Calculated properties

Ti2Mn2O7 [C2/m] by r2SCAN meta-GGA → total spin moment 0.00 μB per formula unit